RbRuO2 (space group I-42d) by r²SCAN → cell volume V (Z = 4) 267.5 Å³, volume per atom 16.72 Å³
Ag2CdHgAs2S6 (space group P1, No. 1) by optB88-vdW → conventional cell volume 273.8 Å³, number of formula units Z 1
In2AlGaSb3As (space group Amm2) by GGA-PBEsol → cell volume V (16 atoms) 480.2 Å³
Y3Rh2Ga3 (space group Cmcm, No. 63) by r²SCAN → volume of the conventional unit cell 652.5 Å³, number of formula units Z 4